Computed values

| Crystal | experiment | Functional | Remark | Result |
|---|---|---|---|---|
| Ge/Mg0.8125Cd0.1875S heterojunction on a (110) Ge substrate | - | HSE06 + SOC | - | valence band step from Mg0.8125Cd0.1875S to Ge 2.79 eV; calculated Eg(Ge) 0.716 eV; calculated Eg(Cd0.1875Mg0.8125S) 3.82 eV |
| GaN/AlN on GaN(0001) | the interface of AlN with GaN (wurtzite): valence band offset 0.6 eV (in size, nanostructure, nonpolar side facets of nanorod heterostructure, polarisation-free, cross-sectional scanning photoelectron microscopy) | HSE06 + SOC | this method failed a lab check: barrier for holes | valence band step from AlN to GaN 0.494 eV |
| PbTiO3/Ba0.5Sr0.5GeO3 on PbTiO3(001) | - | a dielectric-dependent hybrid + SOC | - | valence band step from Ba0.5Sr0.5GeO3 to PbTiO3 0.867 eV; calculated Eg(PbTiO3) 2.467 eV; calculated Eg(Ba0.5Sr0.5GeO3) 1.227 eV |
| SrSnO3/YScO3 heterojunction on a (001) YScO3 substrate | - | a dielectric-dependent hybrid + SOC | - | valence band step from YScO3 to SrSnO3 -0.912 eV; calculated Eg(SrSnO3) 4.598 eV; calculated Eg(YScO3) 6.718 eV |
| β-Al0.5In0.25Ga1.25O3/β-Al1.5In0.25Ga0.25O3 on β-AlGaO3(010) | - | a dielectric-dependent hybrid + SOC | this method failed a lab check: barrier for holes | valence band step from β-Al1.5In0.25Ga0.25O3 to β-Al0.5In0.25Ga1.25O3 0.341 eV |